| compound | case | method | E_vac − EF [eV] |
|---|---|---|---|
| MgCu2-type Al2Er (100) | terminated by a half-occupied layer of Er, with 2 Al beneath | r²SCAN | 3.38 |